Calculated properties

When ScPd6Ge (space group No. 38) is calculated with DFT-r2SCAN, the reflectivity at 450 nm is 53 %, the reflectivity at 550 nm is 58 %, the reflectivity at 633 nm is 59 % and the reflectivity at 650 nm is 59 %. We ran DFT-r2SCAN on YSc5Ir6 (space group Cmmm) and found that its reflectivity at 450 nm is 30 %, its reflectivity at 550 nm is 54 %, its reflectivity at 633 nm is 66 % and its reflectivity at 650 nm is 67 %. When SrAg2Sb2 (space group P4/nmm) is calculated with r2SCAN+rVV10, the reflectivity at 450 nm is 43 %, the reflectivity at 550 nm is 37 %, the reflectivity at 633 nm is 32 % and the reflectivity at 650 nm is 30 %. We ran DFT-r2SCAN on SrAsP2 (space group C2/m) and found that its reflectivity at 450 nm is 37 %, its reflectivity at 550 nm is 37 %, its reflectivity at 633 nm is 35 % and its reflectivity at 650 nm is 35 %. We ran DFT-r2SCAN on Ca2ZrRh4As3 (space group P-4m2) and found that its reflectivity at 450 nm is 47 %, its reflectivity at 550 nm is 46 %, its reflectivity at 633 nm is 47 % and its reflectivity at 650 nm is 46 %. We ran DFT-r2SCAN on MoNi2Pt6 (space group No. 12) and found that its reflectivity at 450 nm is 68 %, its reflectivity at 550 nm is 72 %, its reflectivity at 633 nm is 74 % and its reflectivity at 650 nm is 74 %. When Sc2TiRh5B2 (space group No. 127) is calculated with DFT-r2SCAN, the reflectivity at 450 nm is 48 %, the reflectivity at 550 nm is 46 %, the reflectivity at 633 nm is 45 % and the reflectivity at 650 nm is 46 %. We ran DFT-r2SCAN on cubic PuAl3 and found that its reflectivity at 450 nm is 53 %, its reflectivity at 550 nm is 55 %, its reflectivity at 633 nm is 54 % and its reflectivity at 650 nm is 54 %. When Mg2CuAg5 (space group No. 55) is calculated with DFT-r2SCAN, the reflectivity at 450 nm is 51 %, the reflectivity at 550 nm is 84 %, the reflectivity at 633 nm is 95 % and the reflectivity at 650 nm is 95 %. When LaFe2Si2 (space group No. 139) is calculated with DFT-r2SCAN, the reflectivity at 450 nm is 45 %, the reflectivity at 550 nm is 45 %, the reflectivity at 633 nm is 49 % and the reflectivity at 650 nm is 48 %. When CuPt4S8 (space group R-3m) is calculated with DFT-r2SCAN, the reflectivity at 450 nm is 43 %, the reflectivity at 550 nm is 40 %, the reflectivity at 633 nm is 40 % and the reflectivity at 650 nm is 40 %. We ran DFT-r2SCAN on CuZr4S8 (space group No. 216) and found that its reflectivity at 450 nm is 30 %, its reflectivity at 550 nm is 36 %, its reflectivity at 633 nm is 38 % and its reflectivity at 650 nm is 36 %. When La2NiAl6Si4 (space group R-3m) is calculated with DFT-r2SCAN, the reflectivity at 450 nm is 47 %, the reflectivity at 550 nm is 45 %, the reflectivity at 633 nm is 49 % and the reflectivity at 650 nm is 50 %. We ran DFT-r2SCAN on HfCoRhIn (space group No. 216) and found that its reflectivity at 450 nm is 42 %, its reflectivity at 550 nm is 47 %, its reflectivity at 633 nm is 45 % and its reflectivity at 650 nm is 45 %. When HoAlGe (space group Cmcm) is calculated with DFT-r2SCAN, the reflectivity at 450 nm is 53 %, the reflectivity at 550 nm is 51 %, the reflectivity at 633 nm is 55 % and the reflectivity at 650 nm is 55 %. When RhPtP (space group F-43m) is calculated with DFT-r2SCAN, the reflectivity at 450 nm is 39 %, the reflectivity at 550 nm is 57 %, the reflectivity at 633 nm is 51 % and the reflectivity at 650 nm is 51 %. We ran DFT-r2SCAN on LaPd4Sb (space group No. 65) and found that its reflectivity at 450 nm is 45 %, its reflectivity at 550 nm is 50 %, its reflectivity at 633 nm is 57 % and its reflectivity at 650 nm is 58 %. When Sr4Mg3Ga2 (space group No. 12) is calculated with DFT-r2SCAN, the reflectivity at 450 nm is 51 %, the reflectivity at 550 nm is 60 %, the reflectivity at 633 nm is 63 % and the reflectivity at 650 nm is 63 %. When ordered Hf0.25Zr0.75 (space group No. 194) is calculated with DFT-r2SCAN, the reflectivity at 450 nm is 60 %, the reflectivity at 550 nm is 63 %, the reflectivity at 633 nm is 61 % and the reflectivity at 650 nm is 60 %. When YRh2Al2 (space group No. 129) is calculated with DFT-r2SCAN, the reflectivity at 450 nm is 59 %, the reflectivity at 550 nm is 54 %, the reflectivity at 633 nm is 54 % and the reflectivity at 650 nm is 56 %. When ScRhPd2 (space group No. 123) is calculated with DFT-r2SCAN, the reflectivity at 450 nm is 62 %, the reflectivity at 550 nm is 49 %, the reflectivity at 633 nm is 48 % and the reflectivity at 650 nm is 49 %. When ZrMo2 (space group No. 194) is calculated with DFT-r2SCAN, the reflectivity at 450 nm is 59 %, the reflectivity at 550 nm is 61 %, the reflectivity at 633 nm is 64 % and the reflectivity at 650 nm is 65 %. When Ba3P3I2 (space group Pnma) is calculated with r2SCAN+rVV10, the reflectivity at 450 nm is 23 %, the reflectivity at 550 nm is 20 %, the reflectivity at 633 nm is 17 % and the reflectivity at 650 nm is 17 %. When Ti6ZnSe2 (space group No. 189) is calculated with DFT-r2SCAN, the reflectivity at 450 nm is 50 %, the reflectivity at 550 nm is 54 %, the reflectivity at 633 nm is 60 % and the reflectivity at 650 nm is 61 %. When BaSr2LaRh (space group No. 123) is calculated with DFT-r2SCAN, the reflectivity at 450 nm is 56 %, the reflectivity at 550 nm is 50 %, the reflectivity at 633 nm is 48 % and the reflectivity at 650 nm is 48 %. We ran DFT-r2SCAN on NdTiGe (space group No. 129) and found that its reflectivity at 450 nm is 44 %, its reflectivity at 550 nm is 46 %, its reflectivity at 633 nm is 46 % and its reflectivity at 650 nm is 46 %. We ran DFT-r2SCAN on Sr2LaIn (space group No. 99) and found that its reflectivity at 450 nm is 50 %, its reflectivity at 550 nm is 55 %, its reflectivity at 633 nm is 61 % and its reflectivity at 650 nm is 62 %. When NbMoIr2 (space group No. 123) is calculated with DFT-r2SCAN, the reflectivity at 450 nm is 59 %, the reflectivity at 550 nm is 58 %, the reflectivity at 633 nm is 57 % and the reflectivity at 650 nm is 57 %. When Ca3Rh2P3 (space group No. 63) is calculated with DFT-r2SCAN, the reflectivity at 450 nm is 35 %, the reflectivity at 550 nm is 37 %, the reflectivity at 633 nm is 43 % and the reflectivity at 650 nm is 44 %. When Sr3Cu2Ga4 (space group No. 12) is calculated with DFT-r2SCAN, the reflectivity at 450 nm is 52 %, the reflectivity at 550 nm is 55 %, the reflectivity at 633 nm is 56 % and the reflectivity at 650 nm is 57 %. When Mg2Ir2Al3 (space group No. 12) is calculated with DFT-r2SCAN, the reflectivity at 450 nm is 46 %, the reflectivity at 550 nm is 47 %, the reflectivity at 633 nm is 49 % and the reflectivity at 650 nm is 51 %. We ran DFT-r2SCAN on CrNi6Cu (space group No. 123) and found that its reflectivity at 450 nm is 67 %, its reflectivity at 550 nm is 71 %, its reflectivity at 633 nm is 72 % and its reflectivity at 650 nm is 72 %.